| Formula | Space group | Case | Theory | Remark | Result | experiment |
|---|---|---|---|---|---|---|
| BaNi2As2 | C2/m, no. 12 | - | r2SCAN meta-GGA | - | density 6.678 g/cm³; mean distance to the nearest neighbour 2.518 Å; lattice constant a 5.659 Å; lattice constant b 6.066 Å; lattice constant c 6.434 Å; β of the conventional cell 114.4 ° | - |
| melt-quenched amorphous Ag23Se77 | - | - | r2SCAN+rVV10 | a learned potential made the glass | density 5.568 g/cm³; Young's modulus 24.9 GPa; mean coordination 3.28; mean bond length 2.580 Å; formation energy 0.0554 eV/atom | - |
| melt-quenched amorphous Si0.61Ta0.32Al0.07O1.246N0.586 | - | - | a learned potential | - | density 4.400 g/cm³; number density 71.447 atoms/nm³; mean coordination of the cations 4.340 | - |
| VO2 | Fmm2, no. 42 | - | r2SCAN+D3(BJ) | - | density 4.428 g/cm³; mean distance to the nearest neighbour 1.930 Å; lattice constant a 2.721 Å; lattice constant b 9.724 Å; lattice constant c 4.701 Å; mean distance from the V site to its 6 nearest neighbours 1.931 Å | VO2 (monoclinic, P21/c): density 4.65 g/cm³ (X-ray density) |
| LiBiF4 | I41/a | - | r2SCAN meta-GGA | - | density 6.22 g/cm³; energy above competing phases -1 meV/atom; cohesive energy 4.03 eV/atom | - |
| Sr2Cu3Ge5 | Ibam, no. 72 | - | r2SCAN meta-GGA | - | density 6.37 g/cm³; energy above competing phases 35 meV/atom; cohesive energy 3.82 eV/atom; states at Fermi level 0.27 per eV per atom | - |
| Ba2MnF7 | P21, no. 4 | - | r2SCAN+U | - | density 4.79 g/cm³; energy above competing phases 26 meV/atom | - |
| LuZrO3F | R3m, no. 160 | - | r2SCAN meta-GGA | - | density 7.94 g/cm³; cohesive energy 7.10 eV/atom | - |
| MgNiAl4 | I4/mcm, no. 140 | no spin | r2SCAN meta-GGA | - | density 3.22 g/cm³; cohesive energy 3.62 eV/atom; states at Fermi level 0.341 per eV per atom | - |
| TaNbRuN3 | Amm2 | - | GGA-PBEsol | - | density 10.92 g/cm³; mean distance to the nearest neighbour 2.148 Å; lattice constant a 2.842 Å; lattice constant b 2.897 Å; lattice constant c 15.40 Å; mean distance from the Ru site to its 6 nearest neighbours 2.276 Å | - |
| Sc2ReRu | P4/mmm, no. 123 | - | r2SCAN meta-GGA | - | density 9.05 g/cm³; cohesive energy 5.63 eV/atom; states at Fermi level 0.561 per eV per atom | - |
| Sr2CrO5 | C2/m | - | r2SCAN meta-GGA | elastically unstable | density 3.95 g/cm³ | - |
| melt-quenched amorphous Si0.88B0.12O0.204N1.157 | - | - | r2SCAN+rVV10 | a learned potential made the glass | density 2.893 g/cm³; Young's modulus 224.265 GPa; mean coordination of the cations 3.884; mean bond length 1.703 Å; formation energy -1.269 eV/atom | - |
| CuAu2TaTe4 | P-42m, no. 111 | - | r2SCAN+rVV10 | - | density 8.40 g/cm³; energy above competing phases 0 meV/atom; cohesive energy 4.00 eV/atom | - |
| AlTiN2 | R-3m | - | r2SCAN meta-GGA | - | density 4.79 g/cm³; energy above competing phases 216 meV/atom; cohesive energy 6.03 eV/atom; states at Fermi level 0.32 per eV per atom | - |
| melt-quenched amorphous Sr0.48Si0.47Ti0.05O0.978N0.362 | - | - | a learned potential | - | density 3.692 g/cm³; number density 66.382 atoms/nm³; mean coordination of the cations 5.373 | - |